Zn2SeBr2 (space group I-4m2) was studied in HSE06+D3, where its volume of the unit cell equals 257.8 Å³ and its number of formula units Z equals 2.
Within r²SCAN+U, Li2VSiO5 (space group C2/m) is found to have a unit cell volume (Z = 4) of 382.7 Å³ and a volume per atom of 10.63 Å³.
orthorhombic Pb4SSeTe2 (space group No. 25) was studied in r²SCAN+SOC, where its cell volume V (8 atoms) equals 253.3 Å³.
LiF was studied in r²SCAN+D4, where its conventional cell volume equals 63.04 Å³ and its number of atoms in the cell equals 8.
Within SevenNet-0 (machine-learned potential), V2MnNi3Ga2 (space group Pn-3m) is found to have a conventional cell volume (Z = 2) of 193.1 Å³.
cubic Nb3CrC4 (space group No. 221) was studied in MACE-MPA-0 (machine-learned potential), where its unit cell volume equals 86.84 Å³, its number of atoms in the cell equals 8 and its volume per atom equals 10.86 Å³.
Within r2SCAN meta-GGA, cubic Nb3Rh (space group No. 225) is found to have a cell volume V (16 atoms) of 267.4 Å³.
Within r2SCAN meta-GGA, SrZrO3 (space group R-3m) is found to have a cell volume V (hexagonal axes) of 1789 Å³ and a number of atoms in the cell of 90.
orthorhombic Ga2Al2As3Sb (space group No. 35) was studied in vdW-DF3-opt2, where its cell volume V equals 392.2 Å³, its number of formula units Z equals 2 and its volume per atom equals 24.52 Å³.
orthorhombic ordered W0.375Mo0.625 (space group No. 69) was studied in BEEF-vdW, where its unit cell volume (32 atoms) equals 512.2 Å³.
Within r2SCAN meta-GGA, TiPt7 (space group Fm-3m) is found to have a unit-cell volume (32 atoms) of 487.7 Å³.
tetragonal Hf6MoWCo4 (space group No. 139) was studied in DFT (PBEsol), where its unit-cell volume equals 384.2 Å³, its number of formula units Z equals 2 and its volume per atom equals 16.01 Å³.
Within r2SCAN meta-GGA, cuprite (Cu2O) is found to have a volume of the conventional unit cell of 77.13 Å³ and a number of atoms in the cell of 6.
tetragonal Ra2BiO4 (space group No. 139) was studied in r2SCAN meta-GGA, where its conventional cell volume equals 270.1 Å³, its number of formula units Z equals 2 and its volume per atom equals 19.29 Å³.
CsZn4BiAs2 (space group P4/mmm) was studied in HISS, where its unit cell volume (Z = 1) equals 203.8 Å³.
Within r2SCAN meta-GGA, beta-GaS is found to have a unit cell volume of 180.5 Å³ and a number of atoms in the cell of 8.
Within r²SCAN+rVV10, Mg3Zn12GeF32 (space group Cmmm) is found to have a cell volume of 1105 Å³ and a number of formula units Z of 2.
tetragonal Ta3CoTe (space group No. 129) was studied in r²SCAN+rVV10, where its unit cell volume (Z = 2) equals 187.3 Å³ and its volume per atom equals 18.73 Å³.
Within r2SCAN meta-GGA, rhombohedral MgTiGa2B3 (space group No. 166) is found to have a unit cell volume (hexagonal axes, 42 atoms) of 501.9 Å³.
chalcopyrite CuGaTe2 (space group No. 122) was studied in DFT (PBE), where its conventional cell volume equals 451.5 Å³ and its number of atoms in the cell equals 16.
Within PW91, rhombohedral CdTiBi2 (space group No. 160) is found to have a cell volume (hexagonal axes) of 361.6 Å³ and a number of atoms in the cell of 12.
Within PBE+D3, rhombohedral Sb2Te3 is found to have a unit cell volume (hexagonal axes) of 473.2 Å³ and a number of formula units Z of 3.
tetragonal Pb2MgSn2Te5 (space group No. 99) was studied in PET-MAD-S 1.6 (machine-learned potential), where its unit cell volume (10 atoms) equals 317.6 Å³.
Within r2SCAN meta-GGA, tetragonal Au2NiSn (space group No. 123) is found to have a volume of the conventional unit cell (Z = 1) of 69.74 Å³ and a volume per atom of 17.43 Å³.